DFT results

hexagonal ReAcH9 in P6_3/mmc, hexagonal by r²SCAN -> daylight transmittance of a 10 nm film 62 %, spectral extent of optical hyperbolicity 1.05 eV, interband ε2 averaged over 800–2500 nm 3.1
orthorhombic Ag3Sr2 in Immm, orthorhombic by r²SCAN -> daylight transmittance of a 10 nm film 48 %, spectral extent of optical hyperbolicity 0.00 eV, interband ε2 averaged over 800–2500 nm 34
orthorhombic MgY3N in Pmmm, orthorhombic by r²SCAN -> daylight transmittance of a 10 nm film 33 %, spectral extent of optical hyperbolicity 0.00 eV, interband ε2 averaged over 800–2500 nm 24
Zr6CN5 in C2/m by r²SCAN -> daylight transmittance of a 10 nm film 74 %, spectral extent of optical hyperbolicity 0.00 eV, interband ε2 averaged over 800–2500 nm 29